Compound  Symmetry  Case  Theory  Remark  Defect formation energy E^f for a mid-gap Fermi level [eV]
MgCdTe2  #156  F(Te) defect, 1b site at fractional coordinates 1/3, 2/3, 0.12, optimal growth conditions for forming this defect  r2SCAN+rVV10 with HSE06 band edges  -  1.80
strontium dioxide  #15  v(Sr) defect, in equilibrium with the host's decomposition products  r2SCAN with HSE06 band edges  further charges may be stable  0.03
K3AlAs2  #2  Se(As) defect, 2i site, fractional coordinates 0.13, 0.91, 0.54, growth regime where this defect forms most readily  r2SCAN+rVV10 with HSE06 band edges  -  0.28
InAl3N4  #8  C(N) defect, 2a position, fractional coordinates 0.69, 0, 0.69, equilibrated with the crystal's decomposition phases  r2SCAN with HSE06 band edges  -  3.77
AgAuIn2O4  P-6m2  Ag vacancy, in equilibrium with the phases into which the crystal would decompose  r2SCAN with HSE06 band edges  -  0.86
Au3SnP7  #11  v(Au) defect, Wyckoff 2e, fractional coordinates (0.07, 0.25, 0.32), defect formation energy minimized over allowed chemical potentials  r2SCAN with HSE06 band edges  -  0.40
Sr3BN3  P4/mmm  C on N's site, site 2g at 0 0 0.34, in the growth that favours it most  r2SCAN with HSE06 band edges  -  1.40
AcSF  #129  S(i) defect, optimal growth conditions for forming the defect  r2SCAN with HSE06 band edges  further charges may be stable  2.28
NbSe2Cl2  #2  F(Cl) defect, 2i site, fractional coordinates 0.16, 0.99, 0.78, growth regime where this defect forms most readily  r2SCAN+rVV10 with HSE06 band edges  further charges may be stable  0.55
Na3BP2  P21/c  Ni on Na's site, site 4e at 0.26 0.71 0.18, in the growth that favours it most  r2SCAN with HSE06 band edges  -  1.98
Zn3GaAlSe6  #146  v(Ga) defect, optimal growth conditions for forming the defect  r2SCAN with HSE06 band edges  -  1.70
BeAl2SiN4  #121  Be(Al) defect, optimal growth conditions for forming the defect  r2SCAN with HSE06 band edges  further charges may be stable  1.16
monoclinic BaBiO3  C2/m  interstitial H, in the growth that favours it most  r2SCAN with HSE06 band edges  further charges may be stable  0.62
Ga2TeSe4  #87  Br(Se) defect, optimal growth conditions for forming the defect  r2SCAN+rVV10 with HSE06 band edges  -  1.33
Zn2GaO2N  #36  v(Ga) defect, in equilibrium with the host's decomposition products  r2SCAN with HSE06 band edges  -  5.80
stannous monofluorophosphate  #14  F(O) defect, Wyckoff 4e, fractional coordinates (0.24, 0.58, 0.98), defect formation energy minimized over allowed chemical potentials  r2SCAN+rVV10 with HSE06 band edges  -  0.75